{"formula": "Ni5O6", "sg": "C2/m", "xc": "r2SCAN+DMFT at 600 K, paramagnetic", "maximum root-mean-square z component of the instantaneous local moment in DMFT [μB]": 1.88, "maximum single-axis long-lived local moment of the paramagnetic phase from DMFT [μB]": 1.84}
{"formula": "Ca4Mg3FeSi8O24", "sg": "P1", "xc": "PBEsol+DMFT at 600 K, paramagnetic", "maximum root-mean-square z component of the instantaneous local moment in DMFT [μB]": 3.88, "maximum single-axis long-lived local moment of the paramagnetic phase from DMFT [μB]": 3.86, "DMFT band gap in the paramagnetic phase [eV]": 3.1}